DFT results

| Compound | Space group | Method | Result |
|---|---|---|---|
| InGaMgO₄ | R3m | LDA | volume of the unit cell (hexagonal axes, Z = 3) 236.3 Å³ |
| GaS | R-3m | r2SCAN+rVV10 | volume of the conventional unit cell (hexagonal axes) 259.3 Å³; number of formula units Z 6 |
| Ti5ZnSb3 | P63/mcm | r²SCAN | conventional cell volume 318.2 Å³; number of atoms in the cell 18; volume per atom 17.68 Å³ |
| HfSe₂ | Pa-3 | PBE+D3(BJ) | conventional cell volume 279.8 Å³; number of atoms in the cell 12 |
| Ba₃Fe₂CuO₈ | Pmmm | GGA-PBEsol | unit-cell volume (14 atoms) 178.7 Å³ |
| TaSnSe₄ | P2/m | PBE+D3(BJ) | unit cell volume 144.8 Å³; number of formula units Z 1 |
| NiCuAl2 | P4/mmm | PET-OMat-S (machine-learned potential) | volume of the unit cell 50.31 Å³; number of atoms in the cell 4 |
| B2 TiRu | Pm-3m | r²SCAN | unit cell volume (Z = 1) 29.00 Å³ |
| SnTiO₃ | Amm2 | GGA-PBEsol | cell volume (10 atoms) 124.1 Å³ |
| Th₂SiC | R-3m | r2SCAN+rVV10 | conventional cell volume (hexagonal axes, 12 atoms) 275.6 Å³ |
| Ti₄GaC₂Se | P-6m2 | r2SCAN+D3(BJ)-ATM | volume of the conventional unit cell (8 atoms) 107.3 Å³ |
| MgGa2TeS6 | C2/c | r²SCAN | cell volume V 870.4 Å³; number of atoms in the cell 40 |
| Fe₃Sn | Pm-3n | GGA-PBEsol | unit cell volume (Z = 2) 107.8 Å³ |
| AuAsO₄ | I-4 | GGA-PBEsol | cell volume V 164.1 Å³; number of atoms in the cell 12; volume per atom 13.68 Å³ |
| Ga₄AlN₄As | I-4m2 | LDA | unit cell volume 255.5 Å³; number of formula units Z 2 |
| ScPt₂Zn₃ | P6/mmm | PET-MAD-S 1.6 (machine-learned potential) | cell volume V 97.09 Å³; number of atoms in the cell 6 |